First-principles data

## Sr3Y2Ge3O12 in Ia-3d
r2SCAN results
field gradient Vzz (Sr): -7.71 ×10²¹ V/m²
field gradient's asymmetry (Sr): 0.57
quadrupole coupling size (Sr): 56.9 MHz
highest NQR line (Sr): 9.22 MHz
field gradient Vzz (Y): 5.21 ×10²¹ V/m²
field gradient's asymmetry (Y): 0.00

## monoclinic CaCl6Cs2Tl2 in C2/m
r2SCAN+rVV10 results
field gradient Vzz (Ca): -0.15 ×10²¹ V/m²
field gradient's asymmetry (Ca): 0.45
quadrupole coupling size (Ca): 0.148 MHz
highest NQR line (Ca): 0.031 MHz

## trigonal Cl7PoTi3 in P3m1
r2SCAN+U+rVV10 results
field gradient Vzz (Ti): 6.93 ×10²¹ V/m²
field gradient's asymmetry (Ti): 0.19
quadrupole coupling size (Ti): 41.4 MHz
highest NQR line (Ti): 8.83 MHz
field gradient Vzz (Po): -9.85 ×10²¹ V/m²
field gradient's asymmetry (Po): 0.00

## monoclinic Br4Tl2Zn in P21/m
r2SCAN+rVV10 results
field gradient Vzz (Zn): -0.73 ×10²¹ V/m²
field gradient's asymmetry (Zn): 0.35
quadrupole coupling size (Zn): 2.15 MHz
highest NQR line (Zn): 0.631 MHz

## rhombohedral Cs2I6InTl in R-3
r2SCAN+rVV10 results
field gradient Vzz (Cs): 2.01 ×10²¹ V/m²
field gradient's asymmetry (Cs): 0.00
quadrupole coupling size (Cs): 0.167 MHz
highest NQR line (Cs): 0.036 MHz
field gradient Vzz (Tl): 4.50 ×10²¹ V/m²
field gradient's asymmetry (Tl): 0.00

## tetragonal Ag3AuCa2Ga4 in P-4m2
r2SCAN results
field gradient Vzz (Ca): 0.74 ×10²¹ V/m²
field gradient's asymmetry (Ca): 0.04
quadrupole coupling size (Ca): 0.734 MHz
highest NQR line (Ca): 0.157 MHz

## PrNi4B in P6/mmm
r2SCAN results
field gradient Vzz (B): -0.44 ×10²¹ V/m²
field gradient's asymmetry (B): 0.00
quadrupole coupling size (B): 0.432 MHz
highest NQR line (B): 0.216 MHz

## tetragonal AuPd3Sn4Sr2 in P-4m2
r2SCAN results
field gradient Vzz (Sr): 1.21 ×10²¹ V/m²
field gradient's asymmetry (Sr): 0.29
quadrupole coupling size (Sr): 8.89 MHz
highest NQR line (Sr): 1.47 MHz

## hexagonal Ca2RuSn3 in P63/mmc
r2SCAN results
field gradient Vzz (Ca): 0.79 ×10²¹ V/m²
field gradient's asymmetry (Ca): 0.00
quadrupole coupling size (Ca): 0.778 MHz
highest NQR line (Ca): 0.167 MHz
field gradient Vzz (Ru): 3.60 ×10²¹ V/m²
field gradient's asymmetry (Ru): 0.00

## tetragonal barium hydride iodide in P4/nmm
r2SCAN+rVV10 results
field gradient Vzz (Ba): 4.67 ×10²¹ V/m²
field gradient's asymmetry (Ba): 0.00
quadrupole coupling size (Ba): 26.6 MHz
highest NQR line (Ba): 13.3 MHz
field gradient Vzz (H): -0.056 ×10²¹ V/m²
field gradient's asymmetry (H): 0.00

## tetragonal InMg12Sn3 in P4/mmm
r2SCAN results
field gradient Vzz (In): -1.98 ×10²¹ V/m²
field gradient's asymmetry (In): 0.00
quadrupole coupling size (In): 37.0 MHz
highest NQR line (In): 6.17 MHz

## Rb2LiPuCl6 in Fm-3m
r2SCAN+U results
field gradient Vzz (Rb): 0.005 ×10²¹ V/m²
field gradient's asymmetry (Rb): 0.00
quadrupole coupling size (Rb): 0.016 MHz
highest NQR line (Rb): 0.008 MHz
field gradient Vzz (Li): -0.014 ×10²¹ V/m²
field gradient's asymmetry (Li): 0.00